Computed values

| crystal | space group | case | method | remark | result |
|---|---|---|---|---|---|
| BeSnAsP | I2₁2₁2₁, no. 24 | holes | r²SCAN + spin-orbit coupling | The undoped crystal's own electrons and holes change the coefficient by 10 μV/K or more up to 10¹⁸ per cm³ at 900 K, and the second set's often at heavier doping and lower temperature too. Those values hang on the gap, and on giving electrons and holes the same relaxation time. r2SCAN usually makes a gap too narrow. HSE06 gives these bands a gap of 1.33 eV | peak relaxation-time-normalized power factor at room temperature 8.6 ×10¹⁰ W/(m K² s); peak relaxation-time-normalized power factor at 600 K 30 ×10¹⁰ W/(m K² s); peak relaxation-time-normalized power factor at 900 K 60 ×10¹⁰ W/(m K² s) |
| V₆Mn₅Ru intermetallic | Immm, no. 71 | - | r2SCAN | - | electric field gradient Vzz at Ru 0.35 ×10²¹ V/m²; η of the EFG at Ru 0.84; magnitude of the Ru quadrupole coupling constant 3.91 MHz; highest Ru NQR frequency 1.06 MHz |
| C₁₃H₁₀I₂N₂O | C2/c, no. 15 | - | r²SCAN+rVV10 | - | electron effective mass 2.10 m_e |
| CrP4 | Immm | - | HSE06 | doubtful: it relaxed to a cell whose proportions differ from the given one's by over 8% | E_form 0.10 eV atom⁻¹ |